Calculations on Ba5 P4 (#64) (+1.5% biaxial strain in the (001) plane) with r²SCAN yield a strain-induced change in total energy of 3.594 meV per atom and an average in-plane stress (tensile positive) of 1.142 GPa.
Calculations on La2 Ni1 Zn1 (#38) (+3% biaxial strain in the (001) plane, other dimensions held) with PET-OMat-S (machine-learned potential) yield a strain-induced change in total energy of 12.51 meV per atom and an average in-plane stress (tensile positive) of 2.521 GPa.
Calculations on Ba1 Se2 Te1 (#99) (+2% biaxial strain in the (001) plane) with r²SCAN yield a strain-induced change in total energy of 10.71 meV per atom and an average in-plane stress (tensile positive) of 2.586 GPa.
Calculations on Al8 Cu1 (#139) (+2% biaxial strain in the (001) plane) with r²SCAN (remark: doubtful) yield a strain-induced change in total energy of 7.948 meV per atom.
Calculations on Ag1 Cu6 Ni1 (#25) (-1% biaxial strain in the (010) plane) with EAM (force field) yield a strain-induced change in total energy of 1.742 meV per atom and an average in-plane stress (tensile positive) of -2.346 GPa.
Calculations on ordered GaSe$_{0.5}$S$_{0.5}$ (#160) (+2% biaxial strain in the (0001) plane) with r2SCAN+D3(BJ) yield a strain-induced change in total energy of 7.046 meV per atom and an average in-plane stress (tensile positive) of 2.488 GPa.
Calculations on As6 In7 N1 (#160) (+0.8% biaxial strain in the (0001) plane) with r²SCAN yield a strain-induced change in total energy of 1.164 meV per atom and an average in-plane stress (tensile positive) of 0.945 GPa.
Calculations on CsCl-type MnPd (-1.2% biaxial strain in the (001) plane) with PBEsol (remark: not the ground state; doubtful) yield a strain-induced change in total energy of -1.754 meV per atom.
With r²SCAN, we obtain for As1 B1 Si2 (#122) (+1.5% biaxial strain in the (001) plane) a strain-induced change in total energy of 5.226 meV per atom and an average in-plane stress (tensile positive) of 3.381 GPa.
With r²SCAN, we obtain for ordered Ga$_{0.25}$Al$_{0.75}$As (#215) (+1.5% biaxial strain in the (001) plane) a strain-induced change in total energy of 3.675 meV per atom and an average in-plane stress (tensile positive) of 1.711 GPa.
With r²SCAN, we obtain for wurtzite beryllium telluride (-1.2% biaxial strain in the (0001) plane) a strain-induced change in total energy of 3.141 meV per atom and an average in-plane stress (tensile positive) of -1.870 GPa.
With r2SCAN+D4, we obtain for Ga2 In3 P2 Sb3 (#160) (+1% uniaxial strain along [0001]) a strain-induced change in total energy of 0.895 meV per atom and an axial stress under uniaxial loading (tensile positive) of 1.001 GPa.
Calculations on Ir1 O12 Y6 (#148) (+3% uniaxial strain along [0001]) with MACE-MPA-0 (machine-learned potential) yield a strain-induced change in total energy of 6.521 meV per atom and an axial stress under uniaxial loading (tensile positive) of 4.827 GPa.
With r²SCAN, we obtain for Be4 C1 N8 Si3 (#5) (-1.2% uniaxial strain along [001]) a strain-induced change in total energy of 1.893 meV per atom and an axial stress under uniaxial loading (tensile positive) of -6.313 GPa.
With PBEsol, we obtain for lithium azide (#166) (+1.12% shear strain between [0001] and [1-100]) a strain-induced change in total energy of -0.067 meV per atom and a shear stress τ of -0.169 GPa.
With PBEsol, we obtain for Ag2 Ge1 S2 Se2 Sr1 (#1) (-1% biaxial strain in the (010) plane) a strain-induced change in total energy of 0.830 meV per atom and an average in-plane stress (tensile positive) of -0.540 GPa.
Calculations on Al1 B1 P2 (#160) (+1.2% shear strain between [1-100] and [0001]) with LDA yield a strain-induced change in total energy of 0.433 meV per atom and a shear stress τ of 0.741 GPa.
With LDA, we obtain for SrCdAsI (R-3m) (+2% biaxial strain in the (0001) plane) a strain-induced change in total energy of 5.706 meV per atom and an average in-plane stress (tensile positive) of 1.439 GPa.
With MACE-MPA-0 (machine-learned potential), we obtain for η-AuSn$_{4}$ (#68) (+0.8% biaxial strain in the (001) plane) a strain-induced change in total energy of 0.712 meV per atom and an average in-plane stress (tensile positive) of 0.533 GPa.
Calculations on RbZnAuTe2 (Cmme) (+1.2% biaxial strain in the (010) plane) with r²SCAN yield a strain-induced change in total energy of 0.850 meV per atom and an average in-plane stress (tensile positive) of 0.374 GPa.
Calculations on Al4 Co1 Fe1 Ir4 Ni2 Zr4 (#121) (+4.5% biaxial strain in the (001) plane, other dimensions held) with SevenNet-l3i5 (machine-learned potential) (remark: doubtful: it relaxed to a cell whose proportions differ from the given one's by over 8%) yield a strain-induced change in total energy of 56.20 meV per atom and an average in-plane stress (tensile positive) of 12.18 GPa.
With PBEsol, we obtain for As4 Ga3 In4 Sb3 (#160) (+2% biaxial strain in the (0001) plane, other dimensions held) a strain-induced change in total energy of 8.642 meV per atom and an average in-plane stress (tensile positive) of 2.394 GPa.
With PET-MAD-S 1.6+D3(BJ) (machine-learned potential), we obtain for CuInBr4 (C2/m) (+2.4% biaxial strain in the (100) plane, other dimensions held) a strain-induced change in total energy of 6.881 meV per atom and an average in-plane stress (tensile positive) of 1.657 GPa.
Calculations on MnCo3Pd (Imm2) (-3.6% biaxial strain in the (010) plane, other dimensions held) with MACE-MPA-0 (machine-learned potential) yield a strain-induced change in total energy of 26.80 meV per atom and an average in-plane stress (tensile positive) of -10.89 GPa.